DFT results

Tm$_{4}$Ni$_{2}$InGe$_{4}$ (space group C2/m); PBE; mass density: 9.33 g/cc; energy relative to competing phases: -13 meV atom⁻¹; D(E$_{F}$): 0.31 per eV per atom